Computed values

r2SCAN+rVV10 run on amorphous SnO2–ZnO–MgO (57 mol% SnO2, 27 mol% ZnO, 16 mol% MgO) (remark: a learned potential made the glass; this method failed its lab check; its conductivities tend to be low) finished: Allen-Feldman thermal conductivity (100 K) = 0.433 W/(m K), Allen-Feldman thermal conductivity (150 K) = 0.582 W/(m K), Allen-Feldman thermal conductivity (200 K) = 0.686 W/(m K), Allen-Feldman thermal conductivity (250 K) = 0.759 W/(m K), Allen-Feldman thermal conductivity (400 K) = 0.873 W/(m K), Allen-Feldman thermal conductivity (500 K) = 0.907 W/(m K)
r2SCAN+rVV10 run on amorphous Si0.82Al0.1Ba0.08O0.43N0.96 (remark: a learned potential made the glass; this method failed its lab check; its conductivities tend to be low) finished: Allen-Feldman thermal conductivity (100 K) = 0.397 W/(m K), Allen-Feldman thermal conductivity (150 K) = 0.640 W/(m K), Allen-Feldman thermal conductivity (200 K) = 0.827 W/(m K), Allen-Feldman thermal conductivity (250 K) = 0.968 W/(m K), Allen-Feldman thermal conductivity (400 K) = 1.22 W/(m K), Allen-Feldman thermal conductivity (500 K) = 1.30 W/(m K)